Q: What does the Boltzmann equation for a metal (r2SCAN, scaled by Ziman's formula, with PBEsol's spin-orbit correction) give for Hf6CoSb2 (P-62m, no. 189)?
A: The ρph(77 K) from Ziman's formula (r2SCAN, with any SOC correction) is 11.94 μΩ·cm.

Q: What does the Boltzmann equation for a metal (r2SCAN, scaled by Ziman's formula, with PBEsol's spin-orbit correction) give for 211 MAX phase Ta2AlC (spin-orbit: if heavy)?
A: The ρph(77 K) from Ziman's formula (r2SCAN, with any SOC correction) is 2.11 μΩ·cm.

Task: estimate the the Boltzmann equation for a metal (r2SCAN, scaled by Ziman's formula, with PBEsol's spin-orbit correction) result for HfTiAlN (P63mc, no. 186) (spin-orbit: if heavy).
Answer: ρph(77 K) from Ziman's formula (r2SCAN, with any SOC correction) 1.91 μΩ·cm